When Ho2MgGe2 (space group P4/mbm) is calculated with r2SCAN, the real permittivity ε′ at 633 nm is 12 and the ε2 at 633 nm is 18.
We ran r2SCAN on YRh7 (space group Fm-3m) and found that its unscreened Drude plasma frequency ħω_p is 6.73 eV, its energy of the lowest-lying plasmon is 10.08 eV, its plasmonic quality factor −ε1/ε2 at 633 nm is 1.1, its opaque-surface solar absorptance α_sol is 20 %, its luminous transmittance of a 10 nm thick film is 17 % and its mean imaginary part of the interband dielectric function from 800 to 2500 nm is 82.
When CoMn(PO4)2 (space group P21/m) is calculated with r2SCAN+U, the phonon contribution to the Helmholtz free energy (T = 50 K) is 91 meV atom⁻¹, the phonon contribution to the Helmholtz free energy (T = 100 K) is 90 meV atom⁻¹, the phonon contribution to the Helmholtz free energy (T = 200 K) is 84 meV atom⁻¹, the phonon contribution to the Helmholtz free energy (T = 298 K) is 71 meV atom⁻¹, the phonon contribution to the Helmholtz free energy (T = 600 K) is 2 meV atom⁻¹ and the phonon contribution to the Helmholtz free energy (T = 1000 K) is -142 meV atom⁻¹.
When the vanadium tungsten germanide VWGe4 (space group C2/m) is calculated with r2SCAN, the cell volume per atom is 14.8 Å3/atom.
We ran r2SCAN on intermetallic Ti2Ni3PdAl2 (space group P-4m2) and found that its bulk modulus B0 is 179 GPa.
We ran r2SCAN+rVV10 on the calcium cadmium antimonide Ca2CdSb2 (space group Pnma) and found that its B/G is 1.47, its vl is 3.82 km/s, its speed of sound (transverse waves) is 2.28 km/s, its mean sound velocity vm is 2.52 km/s, its Debye temperature θD is 244 K and its minimum phonon thermal conductivity is 0.49 W/(m·K).
When the barium indium gallium fluoride BaInGaF6 (space group P3m1) is calculated with r2SCAN, the theoretical volume deformation potential of the minimum direct band gap is 0.02 eV and the B is 44.1 GPa.
When the indium aluminum arsenide InAlAs2 (space group R3m) is calculated with r2SCAN+rVV10, the In-projected ⟨ωph⟩ is 128 1/cm, the Al-projected ⟨ωph⟩ is 286 1/cm and the As-projected ⟨ωph⟩ is 175 1/cm.
We ran r2SCAN on intermetallic Y2Fe3Co (space group R-3m) and found that its ωp is 2.96 eV, its rms Fermi velocity ⟨v_F²⟩^(1/2) is 4.49 ×10⁵ m/s, its figure of merit ρ0λ is 28.1 ×10⁻¹⁶ Ω m², its min. plasma freq. is 2.95 eV, its maximum plasma energy ħω_p is 2.97 eV and its ρλ along the most favorable axis is 27.6 ×10⁻¹⁶ Ω m².
We ran r2SCAN on W2Mn5SiB2 (space group P4/mbm) and found that its partial DOS of W 5d states at EF per eV and W atom is 0.35, its partial DOS of Mn 3d states at EF per eV and Mn atom is 0.76, its partial DOS of Si 3p states at EF per eV and Si atom is 0.073 and its partial DOS of B 2p states at EF per eV and B atom is 0.057.
We ran PBE0 on Ge_La–N_O in hexagonal lanthanum oxide (remark: Ge_La–N_O(+5) may not be converged) and found that its metastable trap level Et − Ev (5+/4+) is 1.92 eV.
When an ErSb contact to InGaAs2 (001) is calculated with r2SCAN with HSE06 band edges (remark: this method failed a lab check: a barrier's change between two contacts on one III–V crystal; this method failed a lab check: a barrier's change between two nitrides or other such compounds on Si or Ge; 4f levels left out), the barrier height ΦBn is -0.02 eV and the barrier height ΦBp is 0.54 eV.
We ran HSE06 on SnGeSe4 (space group P-42c) and found that its theoretical smallest direct band-gap energy Eg,dir is 1.31 eV, its theoretical fundamental gap including spin–orbit effects is 1.25 eV and its theoretical minimum direct band gap with spin-orbit coupling is 1.25 eV.
When intermetallic ScNiRuIn (space group Pmmm) is calculated with r2SCAN, the formation energy is -0.45 eV per atom.
When Hf4SbAsP2 (space group P-6m2) is calculated with r2SCAN, the formation energy is -1.22 eV per atom.
When the sodium aluminum arsenide Na3AlAs2 (space group Ibam) is calculated with HSE06 + SOC, the intrinsic carrier concentration ni at T = 900 K is 2.8e+15 cm⁻³.
We ran r2SCAN on the calcium lanthanum hydride CaLaH5 (space group I41md) and found that its cell volume per atom is 11.9 Å3/atom.
When Na8P2S (space group C2/m) is calculated with HSE06, the theoretical smallest direct band-gap energy Eg,dir is 1.16 eV and the theoretical fundamental gap including spin–orbit effects is 1.11 eV.
When Al2Se2S (space group Imm2) is calculated with r2SCAN+rVV10, the max. phonon frequency is 545 1/cm, the maximum ωLO(Γ) is 545 1/cm, the average phonon frequency is 236 1/cm, the Debye temperature from the mean phonon frequency is 454 K, the maximum phonon gap is 81 1/cm and the zero-point vibrational energy is 44.0 meV atom⁻¹.
We ran HSE06 on the indium aluminum phosphide In3AlP4 (space group R3m) and found that its formation energy is -0.41 eV per atom.
When 6H-perovskite Ba3ZnOs2O9 is calculated with r2SCAN, the ⟨q_Bader⟩(Ba) is 1.62 e, the ⟨q_Bader⟩(Zn) is 1.44 e, the ⟨q_Bader⟩(Os) is 2.18 e and the ⟨q_Bader⟩(O) is -1.18 e.
When the barium bismuth uranium selenide Ba2BiUSe6 (space group P21/c) is calculated with r2SCAN+rVV10, the E_above_hull is 6 meV atom⁻¹, the cohesive energy is 4.50 eV per atom, the theoretical density is 6.37 g/cc and the heat of formation with spin-orbit effects included is -1.553 eV per atom.
When Hf5N6 (space group C2/m) is calculated with r2SCAN, the cell volume per atom is 12.4 Å3/atom.
We ran r2SCAN on the titanium indium silicide Ti6InSi (space group P-6m2) and found that its maximum ρλ over the transport axes is 37.6 ×10⁻¹⁶ Ω m².
We ran r2SCAN on Pd2AuGe4 (space group R-3m) and found that its unscreened Drude plasma frequency ħω_p is 6.29 eV, its minimum unscreened plasma energy over polarizations is 5.57 eV, its energy of the lowest-lying plasmon is 16.41 eV, its plasmonic quality factor −ε1/ε2 at 633 nm is 0.28, its opaque-surface solar absorptance α_sol is 30 % and its luminous transmittance of a 10 nm thick film is 18 %.
When the calcium gold germanide Ca2Au6Ge (space group P-3m1) is calculated with r2SCAN, the unscreened Drude plasma frequency ħω_p is 5.10 eV, the minimum unscreened plasma energy over polarizations is 4.05 eV, the energy of the lowest-lying plasmon is 10.75 eV, the plasmonic quality factor −ε1/ε2 at 633 nm is 0.68, the opaque-surface solar absorptance α_sol is 31 % and the luminous transmittance of a 10 nm thick film is 26 %.
When Li4Mn2Si3O10 (space group C2/c) is calculated with r2SCAN+U, the theoretical VBM–CBM gap is 3.40 eV.
When (CNS3Br)(AsF6) (space group P-1) is calculated with r2SCAN+rVV10 shifted to the HSE06 gap, the long-wavelength limit of the optical refractive index n∞ is 2.15, the ε∞ is 4.62, the index of refraction n for 589 nm light is 1.49, the birefringence Δn at long wavelengths is 0.833, the birefringence at 589 nm is 2.229 and the E_onset (direct absorption, α = 1/μm) is 1.57 eV.
When In4Se3S (space group P63mc) is calculated with HSE06, the ε∞ is 6.68, the refractive index is 2.58, the birefringence magnitude is 0.132, the reflectivity below the band gap is 0.195 and the αel is 35.9 Å³ per formula unit.
We ran r2SCAN+rVV10 on C8H8Cl2CuN4O8 (space group C2/c) and found that its electron effective mass along b is 16 mₑ.
We ran r2SCAN+rVV10 on 1L-MoSSe (S side down)/In (101) and found that its energy per unit area to separate the interface into unrelaxed slabs is 0.516 J m⁻², its monolayer–substrate separation is 3.01 Å and its work function Φ of the contact is 3.88 eV.
We ran r2SCAN on Ca2Pt3Sn5 (space group Cmc21) and found that its Pt–Sn nearest-neighbor distance is 2.65 Å, its Ca–Pt nearest-neighbor distance is 2.92 Å and its Ca–Sn nearest-neighbor distance is 3.16 Å.